| Compound | Space group | Theory | Remark | Net magnetic moment [μB per formula unit] |
|---|---|---|---|---|
| Gd3ScO6 | Cmc21 | r2SCAN | the magnetic order is undecided | 0.00 |
| Ru2Ir9Co | No. 123 | PBEsol+SOC | other calculations of this phase find no net moment | 0.81 |
| Hg2ZnTe3 | Cc | HSE06 | - | 0.00 |
| Sr20La7O26 | No. 225 | r2SCAN | - | 0.00 |
| Nb5Ru4B | No. 6 | r2SCAN | - | 0.00 |
| FeZn | No. 123 | vdW-DF-cx+SOC | - | 2.28 |
| Sc3Mn2IrSnGe2 | No. 38 | N12 | another spin order may be lower | 4.48 |
| CuReO3F2 | No. 11 | r2SCAN | - | 0.00 |